| compound | symmetry | system | functional | result |
|---|---|---|---|---|
| rock-salt ZrC | Fm-3m | +2.25% biaxial strain in the (001) plane, other dimensions held | BLYP | resistivity times mean free path, ρλ (in the basal plane) 33.72 10⁻¹⁶ Ω m²; resistivity times mean free path, ρλ (along c) 36.22 10⁻¹⁶ Ω m²; energy relative to the unstrained cell 20.10 meV/atom; mean in-plane stress, positive in tension 10.07 GPa |
| B2 CoAl | - | +0.75% biaxial strain in the (111) plane | BLYP | resistivity times mean free path, ρλ (in the basal plane) 17.09 10⁻¹⁶ Ω m²; resistivity times mean free path, ρλ (along c) 17.27 10⁻¹⁶ Ω m²; energy relative to the unstrained cell 1.422 meV/atom; mean in-plane stress, positive in tension 2.610 GPa |
| fluorite-type AuIn2 | - | +3% biaxial strain in the (111) plane | PBEsol | resistivity times mean free path, ρλ (in the basal plane) 11.63 10⁻¹⁶ Ω m²; resistivity times mean free path, ρλ (along c) 12.24 10⁻¹⁶ Ω m²; mean in-plane stress, positive in tension 3.320 GPa |
| L11 PtCu | R-3m | - | AM05 | resistivity times mean free path, ρλ (in the basal plane) 6.510 10⁻¹⁶ Ω m²; resistivity times mean free path, ρλ (along c) 14.38 10⁻¹⁶ Ω m² |
| TiMoC | I-4m2 | - | r²SCAN | resistivity times mean free path, ρλ (in the basal plane) 17.29 10⁻¹⁶ Ω m²; resistivity times mean free path, ρλ (along c) 15.50 10⁻¹⁶ Ω m²; Poisson's ratio (Hill average) 0.288; longitudinal speed of sound in a polycrystal 7.131 km/s; transverse speed of sound in a polycrystal 3.889 km/s; elastic Debye temperature 550.5 K |
| VNbCN | P3m1 | on the lattice of HfNbCN | PBEsol | resistivity times mean free path, ρλ (in the basal plane) 10.35 10⁻¹⁶ Ω m²; resistivity times mean free path, ρλ (along c) 8.685 10⁻¹⁶ Ω m² |
| NiRu | R-3m | - | PBE | resistivity times mean free path, ρλ (in the basal plane) 4.495 10⁻¹⁶ Ω m²; resistivity times mean free path, ρλ (along c) 4.881 10⁻¹⁶ Ω m² |
| hcp Ti | - | +0.8% biaxial strain in the (0001) plane | AM05 | resistivity times mean free path, ρλ (in the basal plane) 11.99 10⁻¹⁶ Ω m²; resistivity times mean free path, ρλ (along c) 10.14 10⁻¹⁶ Ω m²; energy relative to the unstrained cell 1.194 meV/atom; mean in-plane stress, positive in tension 1.565 GPa |
| RuAl | P3m1 | - | r²SCAN | resistivity times mean free path, ρλ (in the basal plane) 10.78 10⁻¹⁶ Ω m²; resistivity times mean free path, ρλ (along c) 23.34 10⁻¹⁶ Ω m² |
| NiAs-type SnCu | - | +2.4% biaxial strain in the (0001) plane | r²SCAN | resistivity times mean free path, ρλ (in the basal plane) 8.781 10⁻¹⁶ Ω m²; resistivity times mean free path, ρλ (along c) 10.20 10⁻¹⁶ Ω m²; energy relative to the unstrained cell 12.19 meV/atom; mean in-plane stress, positive in tension 4.295 GPa |
| AlB2-type VB2 | P6/mmm | - | r²SCAN | resistivity times mean free path, ρλ (in the basal plane) 7.960 10⁻¹⁶ Ω m²; resistivity times mean free path, ρλ (along c) 6.104 10⁻¹⁶ Ω m² |
| WTiC2 | P-4m2 | on the lattice of WSiC2 | PBEsol | resistivity times mean free path, ρλ (in the basal plane) 8.328 10⁻¹⁶ Ω m²; resistivity times mean free path, ρλ (along c) 17.09 10⁻¹⁶ Ω m² |
| Mo3Ru2Al | P4/mmm | - | PBEsol | resistivity times mean free path, ρλ (in the basal plane) 5.801 10⁻¹⁶ Ω m²; resistivity times mean free path, ρλ (along c) 22.69 10⁻¹⁶ Ω m²; Poisson's ratio (Hill average) 0.293; longitudinal speed of sound in a polycrystal 6.386 km/s; transverse speed of sound in a polycrystal 3.455 km/s; elastic Debye temperature 470.6 K |
| MoRu2Al | P4/mmm | on the lattice of TiRu2Al | PBEsol | resistivity times mean free path, ρλ (in the basal plane) 11.23 10⁻¹⁶ Ω m²; resistivity times mean free path, ρλ (along c) 8.571 10⁻¹⁶ Ω m² |
| Mg2Ni3B | R-3m | - | PBEsol | resistivity times mean free path, ρλ (in the basal plane) 20.08 10⁻¹⁶ Ω m²; resistivity times mean free path, ρλ (along c) 7.413 10⁻¹⁶ Ω m²; Poisson's ratio (Hill average) 0.269; longitudinal speed of sound in a polycrystal 6.802 km/s; transverse speed of sound in a polycrystal 3.824 km/s; elastic Debye temperature 562.4 K |
| LaGa2 | P6/mmm | on the lattice of YGa2 | r²SCAN | resistivity times mean free path, ρλ (in the basal plane) 15.75 10⁻¹⁶ Ω m²; resistivity times mean free path, ρλ (along c) 24.18 10⁻¹⁶ Ω m² |
| HfTi2N3 | I4/mmm | - | r²SCAN | resistivity times mean free path, ρλ (in the basal plane) 6.072 10⁻¹⁶ Ω m²; resistivity times mean free path, ρλ (along c) 23.07 10⁻¹⁶ Ω m²; Poisson's ratio (Hill average) 0.233; longitudinal speed of sound in a polycrystal 7.829 km/s; transverse speed of sound in a polycrystal 4.620 km/s; elastic Debye temperature 699.5 K |
| AlC2 | P6/mmm | on the lattice of AlB2 | PBEsol | resistivity times mean free path, ρλ (in the basal plane) 3.106 10⁻¹⁶ Ω m²; resistivity times mean free path, ρλ (along c) 7.121 10⁻¹⁶ Ω m² |
| AlB2-type MgB2 | P6/mmm | +1.6% uniaxial strain along [0001], other dimensions held | r²SCAN | resistivity times mean free path, ρλ (in the basal plane) 8.574 10⁻¹⁶ Ω m²; resistivity times mean free path, ρλ (along c) 12.04 10⁻¹⁶ Ω m²; energy relative to the unstrained cell 2.046 meV/atom; uniaxial stress, positive in tension 4.106 GPa |
| hexagonal PdTe | - | -3.6% uniaxial strain along [0001] | r²SCAN | resistivity times mean free path, ρλ (in the basal plane) 11.42 10⁻¹⁶ Ω m²; resistivity times mean free path, ρλ (along c) 6.888 10⁻¹⁶ Ω m²; energy relative to the unstrained cell 9.826 meV/atom; uniaxial stress, positive in tension -4.182 GPa |
| fluorite-type VH2 | - | -1.5% biaxial strain in the (001) plane | WC | resistivity times mean free path, ρλ (in the basal plane) 7.327 10⁻¹⁶ Ω m²; resistivity times mean free path, ρλ (along c) 6.426 10⁻¹⁶ Ω m² |
| B11 TiAu | - | - | r²SCAN | resistivity times mean free path, ρλ (in the basal plane) 11.25 10⁻¹⁶ Ω m²; resistivity times mean free path, ρλ (along c) 27.22 10⁻¹⁶ Ω m² |
| β-brass (CuZn) | - | +2% biaxial strain in the (111) plane, other dimensions held | PBE | resistivity times mean free path, ρλ (in the basal plane) 7.458 10⁻¹⁶ Ω m²; resistivity times mean free path, ρλ (along c) 7.448 10⁻¹⁶ Ω m²; energy relative to the unstrained cell 8.165 meV/atom; mean in-plane stress, positive in tension 4.887 GPa |
| B11 ZrAg | P4/nmm | - | PBEsol | resistivity times mean free path, ρλ (in the basal plane) 11.74 10⁻¹⁶ Ω m²; resistivity times mean free path, ρλ (along c) 15.40 10⁻¹⁶ Ω m² |